Simulation summary

With r2SCAN, we obtain for Cu2CdGeSe2S2 in C2 a conventional cell volume (16 atoms) of 341.9 Å³.
Calculations on Na2NiO2 in Immm with vdW-DF-cx yield a conventional cell volume of 124.7 Å³ and a number of formula units Z of 2.
Calculations on YB6 in Pm-3m with BEEF-vdW yield a conventional cell volume of 68.81 Å³ and a number of formula units Z of 1.
With PBEsol, we obtain for Ir4CuNi3 in Fmm2 a conventional cell volume (32 atoms) of 401.7 Å³.
Calculations on In3Al2P3As2 in Imm2 with r2SCAN yield a conventional cell volume of 490.3 Å³ and a number of formula units Z of 2.
With r2SCAN, we obtain for AcAuGa6 in P4/mmm a conventional cell volume of 162.5 Å³ and a number of atoms in the cell of 8.
Calculations on MgY3Al2 in P4/mmm with PET-MAD-S 1.6 (machine-learned potential) yield a conventional cell volume (Z = 1) of 148.9 Å³ and a volume per atom of 24.82 Å³.
With r2SCAN, we obtain for cubic MgZrF6 a conventional cell volume (Z = 4) of 508.2 Å³.
Calculations on BaAl2Zr2O8 in P-3 with rigid-ion Morse (force field) yield a conventional cell volume of 232.5 Å³, a number of formula units Z of 1 and a volume per atom of 17.89 Å³.
With PET-OMat-S (machine-learned potential), we obtain for Rb2PdH2 in I4/mmm a conventional cell volume of 245.0 Å³ and a number of formula units Z of 2.
Calculations on Ca3VO4 in I4/mmm with r²SCAN+U yield a conventional cell volume (Z = 2) of 204.0 Å³.
With MACE-MPA-0 (machine-learned potential), we obtain for anti-NiAs-type NbN a conventional cell volume of 43.48 Å³ and a number of formula units Z of 2.